According to r2SCAN, NiZn2Al (Pmma) has a conventional cell volume (80 atoms) of 1038 Å³ and a volume per atom of 12.97 Å³.
At the r2SCAN level, CuZn2Al (I4/mmm) shows a conventional cell volume (Z = 2) of 109.4 Å³.
According to PBE, Ba2NbSnO6 (Pmm2, #25) has a conventional cell volume (10 atoms) of 149.9 Å³ and a volume per atom of 14.99 Å³.
According to MACE-MPA-0 (machine-learned potential), ZnRu2B2 (P4/mbm, #127) has a conventional cell volume of 101.7 Å³ and a number of atoms in the cell of 10.
According to LDA, KAlBiH (P3m1, #156) has a conventional cell volume of 97.04 Å³ and a number of atoms in the cell of 4.
According to PBE, KBF4 (F-43m, #216) has a conventional cell volume (24 atoms) of 404.6 Å³.
At the HISS level, GdCu2O4 (I4_1/a, #88) shows a conventional cell volume (28 atoms) of 309.7 Å³.
At the r2SCAN level, Sr2MgSn (Fm-3m) shows a conventional cell volume of 536.9 Å³, a number of atoms in the cell of 16 and a volume per atom of 33.56 Å³.
At the r2SCAN level, vaterite CaCO3 (Ama2 model) shows a conventional cell volume of 246.2 Å³ and a number of formula units Z of 4.
At the r2SCAN level, RbVF6 (R-3m, #166) shows a conventional cell volume (hexagonal axes, 24 atoms) of 372.8 Å³ and a volume per atom of 15.53 Å³.
According to r2SCAN, V3MoCo3Al (P-6m2) has a conventional cell volume (8 atoms) of 99.63 Å³ and a volume per atom of 12.45 Å³.
At the r²SCAN+rVV10 level, cubic K2TeBr6 (Fm-3m, #225) shows a conventional cell volume of 1197 Å³ and a number of formula units Z of 4.
At the SevenNet-l3i5 (machine-learned potential) level, Fe6CoPt2Ni (P4mm, #99) shows a conventional cell volume (10 atoms) of 126.3 Å³.
At the HSE06 level, AgBi2 (P-3m1, #164) shows a conventional cell volume (Z = 1) of 85.52 Å³ and a volume per atom of 28.51 Å³.
At the PBEsol level, Hf4BN3 (Pm-3m, #221) shows a conventional cell volume of 95.12 Å³ and a number of formula units Z of 1.
According to r²SCAN0, Pb2O3 (P2_1/c, #14) has a conventional cell volume (20 atoms) of 305.4 Å³.
At the PBEsol level, Ti3Si (Pm-3n) shows a conventional cell volume (8 atoms) of 120.5 Å³ and a volume per atom of 15.06 Å³.
At the r2SCAN level, HfCo5 (F-43m, #216) shows a conventional cell volume of 299.5 Å³ and a number of formula units Z of 4.
According to HSE06, La2Sc2Ge2N (I4/mmm, #139) has a conventional cell volume (Z = 2) of 308.8 Å³.
At the r2SCAN level, InGa2As2Sb (Imm2) shows a conventional cell volume (Z = 2) of 318.4 Å³.
At the r²SCAN+U level, MnFe2F8 (I-42m, #121) shows a conventional cell volume (Z = 2) of 250.4 Å³.
According to PET-OMat-S (machine-learned potential), NiSiSe (Pca2_1, #29) has a conventional cell volume of 186.0 Å³ and a number of formula units Z of 4.
At the r2SCAN level, LiAu14Zn10In3 (P6_3/mmc, #194) shows a conventional cell volume (Z = 2) of 953.7 Å³ and a volume per atom of 17.03 Å³.
According to r2SCAN, MgCr3Se4 (Pm-3m, #221) has a conventional cell volume (8 atoms) of 154.0 Å³ and a volume per atom of 19.25 Å³.
At the r2SCAN level, KBeAs (P63/mmc) shows a conventional cell volume of 135.8 Å³, a number of formula units Z of 2 and a volume per atom of 22.64 Å³.
At the PBEsol level, HfSiC2 (R3m, #160) shows a conventional cell volume (hexagonal axes, 12 atoms) of 155.7 Å³.
According to PBE+U, HoGdPd8C2 (P6/mmm, #191) has a conventional cell volume (Z = 1) of 193.3 Å³ and a volume per atom of 16.11 Å³.
At the r2SCAN level, Hf2Zr4Pb2SnC4 (R3m) shows a conventional cell volume (hexagonal axes, Z = 3) of 682.9 Å³ and a volume per atom of 17.51 Å³.
According to MACE-MPA-0 (machine-learned potential), ZnIn2HfO6 (R3, #146) has a conventional cell volume (hexagonal axes, Z = 3) of 376.4 Å³.
According to OFR2, AlSb (F-43m) has a conventional cell volume (Z = 4) of 231.8 Å³ and a volume per atom of 28.98 Å³.
At the PBEsol level, Zr3Ni3Al2Ga (Amm2, #38) shows a conventional cell volume of 278.3 Å³ and a number of atoms in the cell of 18.
According to r2SCAN, NiBe3 (P2_1/m, #11) has a conventional cell volume (Z = 2) of 66.56 Å³.